First-principles data

r2SCAN gives FeNiPt6 in P4/mmm a net magnetic moment of 0.77 μB per atom.
r2SCAN with HSE06 band edges gives Zr on Tb's site in Tb3CuSiSe7 in P63 (in the growth that favours it most) a formation energy with Fermi level in mid gap of 0.91 eV.